Compound & Symmetry & System & experimental value & Functional & Remark & Total magnetic moment per atom [Bohr magnetons per atom] \\
\hline
CaMnO2 & P4/mmm & (1+1) SL & - & TASK & not the ground state & 1.25 \\
α-dysprosium & - & - & saturation moment per atom 10.2 μB (0 K) & optB88-vdW & 4f moments left out & 0.00 \\
CsNa2PuI6 & R3 & - & - & r2SCAN+rVV10 & - & 0.50 \\
CuHg(SeO3)2 & P21/c & - & - & HSE06 & in its own antiferromagnetic order & 0.00 \\
RbAgSnBi2 & P-3m1 & - & - & r2SCAN & - & 0.00 \\
TaSb & Pnma & - & - & r2SCAN & - & 0.00 \\
Al4O5 & P-3 & - & - & r2SCAN & - & 0.00 \\
Tm2NbCo2 & Immm & - & - & r2SCAN & 4f moments left out & 0.00 \\
Ta8InTe & P42/m & - & - & r2SCAN+rVV10 & - & 0.00 \\
RbBiCuBr6 & P1 & - & - & r2SCAN+rVV10 & - & 0.00 \\
OsSb3 & Im-3 & - & - & r2SCAN & - & 0.00 \\
RbLiUCl5 & C2/c & - & - & r2SCAN+U & - & 0.38 \\